Compound	Symmetry	Case	Functional	Remark	Result
TlAgTe	Pnma, #62	I_Te defect	HSE06	-	(+/0) CTL above the VBM 1.08 eV; donor ionization energy (+/0) 0.00 eV
Al7P4As3	R3m, #160	-	PBEsol	-	static k value 10.9
Th(BH4)3	Fm-3c, #226	-	r2SCAN	-	bare Drude plasma energy 1.81 eV; energy of the lowest-lying plasmon 1.95 eV; spectral width of the transmission window above the plasmon 4.00 eV; solar energy absorption of an opaque layer 72 %; luminous transmittance T_lum for a 10 nm thin film 99 %; avg. Im ε_inter for λ from 800 to 2500 nm 5.2
CrOBr2	Immm, #71	-	HSE06	-	calculated energy gap 0.00 eV
ordered Cd0.75Hg0.25S0.5Se0.5(11-20) surface	R3m, #160	film thickness 8.4 Å	HSE06	-	conduction band minimum below the vacuum level 4.19 eV
Ba2MgAsP	Cmc21, #36	-	r2SCAN and r2SCAN+rVV10	signs depend on the cell's orientation	linear EO (Pockels) coefficient r33 -4.49 pm/V; linear EO (Pockels) coefficient r23 1.96 pm/V; linear EO (Pockels) coefficient r42 1.94 pm/V; linear EO (Pockels) coefficient r13 1.65 pm/V; linear EO (Pockels) coefficient r51 1.28 pm/V
defect chalcopyrite zinc aluminum selenide	-	In_Zn defect	r2SCAN with HSE06 band edges	-	number of unpaired electrons in the +1 charge state 0.00; number of unpaired electrons in the 0 charge state 1; number of unpaired electrons in the -1 charge state 0.00
IrAl3	Pnma, #62	In_Al defect (site 1 of 2), 1/24 substitution	r2SCAN	doubtful	substitutional energy 1.60 eV